DFT results

crystal; symmetry; system; method; result; measured
TaTiAl6 intermetallic; Cmmm; -; PET-OMAD-S (machine-learned potential); "mean linear thermal expansion coefficient at 300 K 11.88 10⁻⁶/K; mean Grüneisen parameter at 300 K 1.711; heat capacity at constant pressure at 300 K 179.84 J/(mol K); entropy at 298.15 K 190.80 J/(mol K)"; -
KSmTe2 (potassium samarium telluride); R-3m; -; self-consistent phonons (a learned potential corrected by PBEsol, on DFT's structure as the potential relaxed it when warm); "temperature from which it is stable by SCPH in a potential corrected to PBEsol 0.0 K; static frequency of the softest mode that doubles the cell at 300 K by SCPH in a potential corrected to PBEsol 26 cm⁻¹; static frequency of the lowest optical mode at Γ at 300 K by SCPH in a potential corrected to PBEsol 83 cm⁻¹; static frequency of the lowest optical mode at Γ, if it's polar, at 300 K by SCPH in a potential corrected to PBEsol 83 cm⁻¹; lowest static frequency in the superlattice at 300 K by SCPH in a potential corrected to PBEsol 26 cm⁻¹; vibrational entropy at 300 K by SCPH in a potential corrected to PBEsol 183.6 J/(mol K)"; -
LiPt2 intermetallic; Fd-3m; -; PET-OMAD-S (machine-learned potential); "lowest optical phonon at the zone centre (negative if imaginary) 36.46 cm⁻¹; mean linear thermal expansion coefficient at 300 K 6.076 10⁻⁶/K; mean Grüneisen parameter at 300 K 1.199; heat capacity at constant pressure at 300 K 71.37 J/(mol K); entropy at 298.15 K 109.26 J/(mol K)"; -
CsCu3Se2 (cesium copper selenide); P-3m1; element: Cu; PBEsol, harmonic; "ratio of the lowest phonon gap's upper edge to its lower (1 if there is no gap) by PBEsol 1.05; zero-point energy by PBEsol 23.4 meV per atom; vibrational entropy at 298 K by PBEsol 267.0 J/(mol K); harmonic heat capacity at 298 K by PBEsol 143.4 J/(mol K); mean frequency of Cu's vibrations by PBEsol 134 cm⁻¹; root-mean-square displacement of Cu along one axis at 298 K by PBEsol 0.169 Å"; -
CsK2La3S6 (cesium potassium lanthanum sulfide); C2/m; -; PET-OMAD-S (machine-learned potential); "mean linear thermal expansion coefficient at 300 K 24.88 10⁻⁶/K; mean Grüneisen parameter at 300 K 2.081; heat capacity at constant pressure at 300 K 301.7 J/(mol K); entropy at 298.15 K 470.8 J/(mol K)"; -
Pt4CuGaGe (platinum copper gallium germanide); P4/mmm; -; a learned potential, harmonic, on a structure that the potential relaxed and DFT didn't; "ratio of the lowest phonon gap's upper edge to its lower (1 if there is no gap) by a learned potential 1.04; zero-point energy by a learned potential 26.9 meV per atom; vibrational entropy at 298 K by a learned potential 259.7 J/(mol K)"; -
K2NaAlF6; Fm-3m; -; PBEsol, quasi-harmonic to first order, at constant pressure, with the electrons' part, if any; heat capacity at constant pressure at 300 K by PBEsol 225 J/(mol K); -
SiSn; Imm2; -; PET-OMAD-S (machine-learned potential); "lowest optical phonon at the zone centre (negative if imaginary) 62.16 cm⁻¹; mean linear thermal expansion coefficient at 300 K 4.052 10⁻⁶/K; mean Grüneisen parameter at 300 K 0.489; heat capacity at constant pressure at 300 K 45.10 J/(mol K); entropy at 298.15 K 65.88 J/(mol K)"; -
ZrSiTe (zirconium silicon telluride); P4/nmm; -; r2SCAN+rVV10, harmonic; "vibrational entropy at 298 K by r2SCAN 91.2 J/(mol K); lowest phonon among the waves that double the cell (negative if imaginary) by r2SCAN 29 cm⁻¹; highest phonon at Γ without the LO shift by r2SCAN 336 cm⁻¹; mean phonon frequency by r2SCAN 192 cm⁻¹; zero-point energy by r2SCAN 35.7 meV per atom; ratio of the lowest phonon gap's upper edge to its lower (1 if there is no gap) by r2SCAN 1.09"; -
ThCr2Si2-type ScCo2Si2; -; element: Sc; r2SCAN+rVV10, harmonic, at constant volume; harmonic heat capacity at 298 K by r2SCAN 105.0 J/(mol K); -
wurtzite aluminium nitride (AlN); P63mc; under 5 GPa; PBEsol; entropy at 298.15 K 20.36 J/(mol K); AlN (P63mc) at ambient pressure: standard entropy 20.2 J/(mol K) (single crystal, 298 K)
CaPb3 intermetallic; Pm-3m; -; PET-OMAD-S (machine-learned potential); "mean linear thermal expansion coefficient at 300 K 23.86 10⁻⁶/K; mean Grüneisen parameter at 300 K 2.045; heat capacity at constant pressure at 300 K 102.76 J/(mol K); entropy at 298.15 K 211.96 J/(mol K)"; -